Simulation summary

We ran MACE-MPA-0 (machine-learned potential) on Sr2Bi2O5 (P21/c) and found that its unit cell volume (18 atoms) is 328.7 Å³.

When CuAu-I ordered InGaAs2 (P-4m2) is calculated with GGA-PBEsol, the unit cell volume is 101.4 Å³, the number of formula units Z is 1 and the volume per atom is 25.35 Å³.

When Bi1 Pt1 Y1 (P4_2/mmc) is calculated with GGA-PBEsol, the unit cell volume is 152.4 Å³, the number of formula units Z is 2 and the volume per atom is 25.40 Å³.

When MnMoO4 (F-43m) is calculated with r²SCAN+U, the unit cell volume is 660.0 Å³ and the number of formula units Z is 4.

We ran r²SCAN on Al2 Ga8 In1 (C2/m) and found that its unit cell volume (22 atoms) is 432.5 Å³.

When A15 Nb3Sn (Pm-3n) is calculated with HSE06, the unit cell volume (8 atoms) is 147.7 Å³.

We ran rVV10 on Ag1 C1 N1 O1 (P2_1/m) and found that its unit cell volume is 120.4 Å³, its number of formula units Z is 2 and its volume per atom is 15.05 Å³.

We ran r²SCAN+rVV10 on Br1 Cd2 H1 S2 (P2_1/m) and found that its unit cell volume is 292.1 Å³ and its number of atoms in the cell is 12.